Computed values

discandium carbide (Sc2C) in Cmcm by r2SCAN → permittivity at 633 nm (ε1) 5.3, permittivity at 633 nm (ε2) 14
Ti8CN7 in Fm-3m by r2SCAN → permittivity at 633 nm (ε1) -6.5, permittivity at 633 nm (ε2) 2.5
HfNi9Sn2 in P4/mmm by r2SCAN → permittivity at 633 nm (ε1) -9.6, permittivity at 633 nm (ε2) 24
YAg6O8Cl in Fm-3m by r2SCAN → permittivity at 633 nm (ε1) 3.8, permittivity at 633 nm (ε2) 5.1
Y6C2TeS3 in C2/m by r2SCAN → permittivity at 633 nm (ε1) 5.8, permittivity at 633 nm (ε2) 4.7
Sc4SbTe3 in Cmmm by r2SCAN+rVV10 → permittivity at 633 nm (ε1) 3.9, permittivity at 633 nm (ε2) 5.7
Th3BSe2 in C2/m by r2SCAN+rVV10 → permittivity at 633 nm (ε1) 2.2, permittivity at 633 nm (ε2) 8.1
LiAm2O3 in Immm by r2SCAN → permittivity at 633 nm (ε1) 2.3, permittivity at 633 nm (ε2) 3.9
Sc2Pt2Al in C2/c by r2SCAN → permittivity at 633 nm (ε1) -1.5, permittivity at 633 nm (ε2) 15
Pd3B in Pnma by r2SCAN → permittivity at 633 nm (ε1) -8.0, permittivity at 633 nm (ε2) 19
Sr2Pt2O7 in Fd-3m by r2SCAN → permittivity at 633 nm (ε1) 5.3, permittivity at 633 nm (ε2) 1.8
Sc4AgAu5 in P4/mmm by r2SCAN → permittivity at 633 nm (ε1) -3.4, permittivity at 633 nm (ε2) 9.8
Zr6PtO in P-1 by r2SCAN → permittivity at 633 nm (ε1) -0.09, permittivity at 633 nm (ε2) 24
Sr2Zn4InGa3 in P-4m2 by r2SCAN → permittivity at 633 nm (ε1) -2.2, permittivity at 633 nm (ε2) 15
TaPdAu in Imm2 by r2SCAN → permittivity at 633 nm (ε1) 2.5, permittivity at 633 nm (ε2) 22
Fe2Ni7 in P-31m by r2SCAN → permittivity at 633 nm (ε1) -11, permittivity at 633 nm (ε2) 24